Calculated properties

| Compound | Space group | Case | Functional | Remark | Result | experimental value |
|---|---|---|---|---|---|---|
| monoclinic Rh4Sn3Te | Pm | - | r2SCAN | - | Rh 4d projected DOS at the Fermi level (states/eV per Rh atom) 0.23; Sn 5s projected DOS at the Fermi level (states/eV per Sn atom) 0.025; Sn 5p projected DOS at the Fermi level (states/eV per Sn atom) 0.14; Te 5s projected DOS at the Fermi level (states/eV per Te atom) 0.035; Te 5p projected DOS at the Fermi level (states/eV per Te atom) 0.21 | - |
| CaZrO3(001) with a Cr(110) overlayer | - | - | r2SCAN+rVV10 | this method failed a lab check: a work of adhesion's change between two substrates | reversible work per unit area to separate the interface into two free surfaces 2.00 J/m2; W_adh (upper limit 2 × metal surface energy) 2.00 J/m2; contact angle θ 111 degrees | - |
| Sb2Te3 | P-3m1 | - | r2SCAN+rVV10 | - | conduction-band density-of-states effective mass 0.52 m_0; 300 K effective density of conduction-band states NC 9.3e+18 cm^-3; energy of the next conduction band above the lowest one 0.14 eV; valence-band hole effective mass 0.21 m_0; density of states effective mass of holes 0.19 m_0; 300 K effective density of valence-band states NV 2.1e+18 cm^-3 | Sb2Te3 (R-3m): hole mass 0.34 m_e (300 K) |
| tetragonal PrCrO4 | I41/amd | (110) facet, 5.1 Å film | PBEsol+DMFT | - | largest lasting magnetic moment of any d shell in the paramagnetic regime 0.960 Bohr magnetons; largest instantaneous d-shell moment m_inst 1.781 Bohr magnetons; quasiparticle mass enhancement 1/Z 2.924 | - |
| La3Sb2Te | P-3m1 | - | r2SCAN+rVV10 | - | R(450 nm) 35 %; R(550 nm) 35 %; R(633 nm) 33 %; R(650 nm) 33 % | - |
| Si-terminated RuSi(111) with a CuAu(101) overlayer | - | - | r2SCAN+rVV10 | - | reversible work per unit area to separate the interface into two free surfaces 2.49 J/m2; W_adh (upper limit 2 × metal surface energy) 2.49 J/m2; contact angle θ 40 degrees; film–substrate separation 1.83 angstrom | - |
| HfTiAs2 | R3m | - | r2SCAN | - | Hf 5d projected DOS at the Fermi level (states/eV per Hf atom) 0.25; Ti 3d projected DOS at the Fermi level (states/eV per Ti atom) 0.53; As 4s projected DOS at the Fermi level (states/eV per As atom) 0.002; As 4p projected DOS at the Fermi level (states/eV per As atom) 0.016 | - |
| orthorhombic BaSi2O2N2 | Pbcn | Ba vacancy defect (Vac(Ba)) | r2SCAN with HSE06 band edges | further charges may be stable | 300 K emission peak width (FWHM) for capture of a CBM electron by the -1 charge state 0.72 eV | - |